DFT results

r2SCAN+rVV10 gives C2H5Li2NO6S in Pna21 a cell volume of 605.9 Å³ and a number of formula units Z of 4.

HSE06 hybrid DFT predicts that Ag2Ga2Al7BS16 in C2 has a unit-cell volume (Z = 2) of 1183 Å³.

DFT (PBEsol) gives TaRh$_{7}$ in Fm$\bar{3}$m a conventional cell volume (Z = 4) of 444.3 Å³.

DFT (PBE) predicts that L12 Mn3Rh in Pm-3m has a unit-cell volume (Z = 1) of 50.12 Å³.

r2SCAN meta-GGA gives cobalt monoboride (CoB) in Pnma a unit-cell volume of 60.52 Å³, a number of formula units Z of 4 and a volume per atom of 7.565 Å³.

DFT-LDA predicts that MgZn$_{2}$S$_{2}$Se in I$\bar{4}$m2 has a volume of the conventional unit cell of 248.7 Å³ and a number of formula units Z of 2.

r2SCAN+rVV10 gives C$_{4}$H$_{14}$Cl$_{2}$NO$_{8}$Sm in P2$_{1}$ a unit cell volume (Z = 2) of 607.2 Å³ and a volume per atom of 10.12 Å³.

PET-OMat-S (machine-learned potential) gives GeSi4 in Imma a cell volume V of 419.7 Å³, a number of formula units Z of 4 and a volume per atom of 20.98 Å³.

DFT (PBEsol) predicts that GaAl$_{3}$As$_{4}$ in R3m has a unit cell volume (hexagonal axes) of 548.9 Å³ and a number of atoms in the cell of 24.

r2SCAN meta-GGA gives Na3TaSe3S in Cm a volume of the unit cell of 496.3 Å³ and a number of atoms in the cell of 16.

r2SCAN meta-GGA predicts that LaRuInH$_{2}$ in P6$_{3}$/mmc has a volume of the unit cell (Z = 2) of 159.9 Å³.

DFT (PBE) predicts that V$_{7}$Ni$_{6}$B$_{8}$ in P6/m has a unit cell volume (21 atoms) of 197.2 Å³.